Calculated properties

We ran r2SCAN+rVV10 on HfSnBi (No. 129) and found that its absorptive part of the interband relative permittivity at 3 eV is 21 and its absorptive part of the interband relative permittivity at 5 eV is 11.
When Mg2Pd4CuSb (No. 166) is calculated with r2SCAN meta-GGA, the absorptive part of the interband relative permittivity at 0.5 eV is 65, the absorptive part of the interband relative permittivity at 0.75 eV is 58, the absorptive part of the interband relative permittivity at 1 eV is 31, the absorptive part of the interband relative permittivity at 1.25 eV is 18, the absorptive part of the interband relative permittivity at 1.5 eV is 16 and the absorptive part of the interband relative permittivity at 2 eV is 12.
When BaMg2PtGe (I4mm) is calculated with r2SCAN meta-GGA, the absorptive part of the interband relative permittivity at 3 eV is 12 and the absorptive part of the interband relative permittivity at 5 eV is 4.6.
We ran r2SCAN meta-GGA on Hf3NiPd2GaAl2 (No. 38) and found that its absorptive part of the interband relative permittivity at 0.5 eV is 8.4, its absorptive part of the interband relative permittivity at 0.75 eV is 27, its absorptive part of the interband relative permittivity at 1 eV is 35, its absorptive part of the interband relative permittivity at 1.25 eV is 34, its absorptive part of the interband relative permittivity at 1.5 eV is 30 and its absorptive part of the interband relative permittivity at 2 eV is 25.
When Ti5Rh2In4 (No. 55) is calculated with r2SCAN meta-GGA, the absorptive part of the interband relative permittivity at 3 eV is 14 and the absorptive part of the interband relative permittivity at 5 eV is 13.
We ran r2SCAN meta-GGA on Ca3Cu3Ge (No. 12) and found that its absorptive part of the interband relative permittivity at 3 eV is 7.4 and its absorptive part of the interband relative permittivity at 5 eV is 4.6.
We ran r2SCAN meta-GGA on Ti4InC2Se (No. 187) and found that its absorptive part of the interband relative permittivity at 3 eV is 11 and its absorptive part of the interband relative permittivity at 5 eV is 12.
We ran r2SCAN meta-GGA on ordered Mg0.5Zn0.5Pd3 (No. 123) and found that its absorptive part of the interband relative permittivity at 0.5 eV is 96, its absorptive part of the interband relative permittivity at 0.75 eV is 54, its absorptive part of the interband relative permittivity at 1 eV is 25, its absorptive part of the interband relative permittivity at 1.25 eV is 18, its absorptive part of the interband relative permittivity at 1.5 eV is 17 and its absorptive part of the interband relative permittivity at 2 eV is 17.
We ran r2SCAN meta-GGA on La2Pt4GeSi3 (No. 115) and found that its absorptive part of the interband relative permittivity at 0.5 eV is 48, its absorptive part of the interband relative permittivity at 0.75 eV is 37, its absorptive part of the interband relative permittivity at 1 eV is 32, its absorptive part of the interband relative permittivity at 1.25 eV is 24, its absorptive part of the interband relative permittivity at 1.5 eV is 18 and its absorptive part of the interband relative permittivity at 2 eV is 12.
We ran r2SCAN meta-GGA on Sc4PtGa3 (P4/mmm) and found that its absorptive part of the interband relative permittivity at 3 eV is 12 and its absorptive part of the interband relative permittivity at 5 eV is 11.
We ran r2SCAN meta-GGA on La6RhAg5 (No. 65) and found that its absorptive part of the interband relative permittivity at 0.5 eV is 67, its absorptive part of the interband relative permittivity at 0.75 eV is 33, its absorptive part of the interband relative permittivity at 1 eV is 20, its absorptive part of the interband relative permittivity at 1.25 eV is 16, its absorptive part of the interband relative permittivity at 1.5 eV is 13 and its absorptive part of the interband relative permittivity at 2 eV is 14.
When TiPd2Cu (No. 123) is calculated with r2SCAN meta-GGA, the absorptive part of the interband relative permittivity at 0.5 eV is 24, the absorptive part of the interband relative permittivity at 0.75 eV is 29, the absorptive part of the interband relative permittivity at 1 eV is 22, the absorptive part of the interband relative permittivity at 1.25 eV is 22, the absorptive part of the interband relative permittivity at 1.5 eV is 28 and the absorptive part of the interband relative permittivity at 2 eV is 25.
We ran r2SCAN meta-GGA on NbRuAs (No. 62) and found that its absorptive part of the interband relative permittivity at 0.5 eV is 39, its absorptive part of the interband relative permittivity at 0.75 eV is 45, its absorptive part of the interband relative permittivity at 1 eV is 36, its absorptive part of the interband relative permittivity at 1.25 eV is 40, its absorptive part of the interband relative permittivity at 1.5 eV is 38 and its absorptive part of the interband relative permittivity at 2 eV is 29.
When BaY2Ga6 (No. 191) is calculated with r2SCAN meta-GGA, the absorptive part of the interband relative permittivity at 0.5 eV is 20, the absorptive part of the interband relative permittivity at 0.75 eV is 15, the absorptive part of the interband relative permittivity at 1 eV is 21, the absorptive part of the interband relative permittivity at 1.25 eV is 14, the absorptive part of the interband relative permittivity at 1.5 eV is 23 and the absorptive part of the interband relative permittivity at 2 eV is 13.
We ran r2SCAN meta-GGA on CaCu5 (No. 191) and found that its absorptive part of the interband relative permittivity at 3 eV is 7.1 and its absorptive part of the interband relative permittivity at 5 eV is 4.4.
When MoPd3Pt4 (No. 139) is calculated with r2SCAN meta-GGA, the absorptive part of the interband relative permittivity at 3 eV is 17 and the absorptive part of the interband relative permittivity at 5 eV is 5.0.